r2SCAN run on MgZr₄ [No. 87] finished: elastic stiffness C11 = 116 GPa, elastic stiffness C12 = 52.7 GPa, elastic stiffness C13 = 68.3 GPa, elastic stiffness C33 = 110 GPa, elastic stiffness C44 = 50.7 GPa, elastic stiffness C66 = 45.6 GPa
r2SCAN run on Ba₃Au₂Sn₂ [No. 12] finished: elastic stiffness C46 = 2.7 GPa